First-principles data

formula; space group; theory; rise of the phonon-limited resistivity with temperature at 300 K in r2SCAN, with any correction for spin-orbit coupling [% per K]
Th5C; R-3m; Ziman's formula (on r2SCAN's electron-phonon coupling, with PBEsol's spin-orbit correction); 0.355
hexagonal NaTaB4; P6/mmm, no. 191; Ziman's formula (on r2SCAN's electron-phonon coupling, with PBEsol's spin-orbit correction); 0.580